formula & symmetry & case & method & V/N [Å3/atom] \\
\hline
ZnGa2STe2Se & No. 1 & biaxially strained by -1.6% in the (100) plane & DFT (PBEsol) & 25.4 \\